ZnLiGe3 in Pmc21, #26, temperature: 800, phases: both | r²SCAN | enthalpy of fusion at 800 K from ab initio molecular dynamics: 53.0 kJ/mol | (V_liq − V_cryst)/V_cryst at T = 800 K from ab initio MD: 2.1 % | liquid density at 800 K from ab initio molecular dynamics: 4.73 g/cm3 | AIMD DOS at EF of the melt at 800 K: 0.28 per eV and atom | DFT-MD volume of the crystalline solid at 800 K: 19.97 Å³ per atom